[hybrid DFT (HSE06)] argyrodite-type Ag7AsS6: unit cell volume = 1161 Å³, number of formula units Z = 4, volume per atom = 20.74 Å³
[r2SCAN+D3(BJ)-ATM] CaCuO2 (Cmmm): conventional cell volume = 190.2 Å³, number of formula units Z = 4
[DFT-PBEsol] bcc Ta: unit cell volume = 35.36 Å³, number of atoms in the cell = 2, volume per atom = 17.68 Å³
[DFT (LDA)] SiGe5C6 (P31m): volume of the conventional unit cell (Z = 1) = 137.3 Å³, volume per atom = 11.44 Å³
[PET-OMat-S (machine-learned potential)] Cs2Ag2HfSe4 (C222): unit cell volume = 598.8 Å³, number of atoms in the cell = 18, volume per atom = 33.27 Å³
[r2SCAN+U] K2LiNi3O8 (Pm): unit cell volume = 171.4 Å³, number of atoms in the cell = 14
[DFT (r2SCAN)] Zr4Cd2Pb (Cmmm): cell volume (14 atoms) = 310.9 Å³
[DFT (r2SCAN)] LaSc2Mg3 (P4/mmm): cell volume V = 155.0 Å³, number of atoms in the cell = 6
[PET-OMat-S (machine-learned potential)] ZrWSn2Se8 (C2/m): unit cell volume (24 atoms) = 659.3 Å³
[DFT (r2SCAN)] Sr2GaSbO6 (I4/m): unit cell volume (Z = 2) = 243.9 Å³, volume per atom = 12.20 Å³
[WC] In2AlAs3 (P3m1): conventional cell volume (6 atoms) = 157.8 Å³
[r2SCAN+U] MnFe2TcO6 (R32): unit cell volume (hexagonal axes, 60 atoms) = 639.6 Å³
[hybrid DFT (HSE06)] defect chalcopyrite ZnIn2Te4: conventional cell volume (Z = 2) = 480.6 Å³
[hybrid DFT (HSE06)] RbLiZnF6 (P312): unit cell volume (Z = 1) = 143.3 Å³
[hybrid DFT (HSE06)] TiNb3 (Immm): volume of the conventional unit cell (Z = 2) = 141.0 Å³
[PET-OMAD-S+D3(BJ) (machine-learned potential)] In2Ga4AlP7 (Imm2): unit cell volume = 587.9 Å³, number of formula units Z = 2, volume per atom = 20.99 Å³
[DFT (r2SCAN)] Ba6Ga2O3N4 (P-1): unit cell volume = 310.7 Å³, number of atoms in the cell = 15
[DFT (LDA)] α-Ti (P63/mmc): conventional cell volume = 32.10 Å³, number of atoms in the cell = 2
[PET-OMat-S (machine-learned potential)] Ga4Al3Sb4As3 (Imm2): unit-cell volume = 766.2 Å³, number of formula units Z = 2
[DFT (r2SCAN)] Ba2AuGa3 (Fmmm): volume of the unit cell (Z = 8) = 1377 Å³
[MACE-MPA-0 (machine-learned potential)] RuNi2Al3 (P-3m1): volume of the conventional unit cell = 75.93 Å³, number of atoms in the cell = 6
[DFT (r2SCAN)] ZrNiCu2 (C2/m): volume of the conventional unit cell (24 atoms) = 328.8 Å³
[PET-OMAD-S (machine-learned potential)] Cs2Tl2Te2S (P-1): unit cell volume = 284.1 Å³, number of formula units Z = 1
[DFT (r2SCAN)] Al2ZnN (Cmcm): cell volume = 190.1 Å³, number of atoms in the cell = 16
[DFT (r2SCAN)] BiCuW2O8 (P-1): cell volume V = 159.8 Å³, number of formula units Z = 1
[DFT (r2SCAN)] Sc2Tc3Si4 (P21/c): cell volume = 268.4 Å³, number of formula units Z = 2
[DFT (LDA)] Cd2STe (P-4m2): unit cell volume = 114.8 Å³, number of formula units Z = 1
[vdW-DF-cx] SrPdIn (C2/m): unit-cell volume = 301.1 Å³, number of formula units Z = 4
[MACE-MPA-0 (machine-learned potential)] ferroelectric LiTaO3 (R3c): unit-cell volume (hexagonal axes) = 326.0 Å³, number of formula units Z = 6
[DFT-PBEsol] Sr3Ca3CoCu2Al3 (Cm): unit cell volume = 710.0 Å³, number of formula units Z = 2
[DFT (r2SCAN)] Sc4HfN5 (Immm): unit cell volume = 227.8 Å³, number of formula units Z = 2
[r2SCAN+rVV10] TiNbCu2Ga4 (I4/mmm): cell volume V = 229.1 Å³, number of atoms in the cell = 16, volume per atom = 14.32 Å³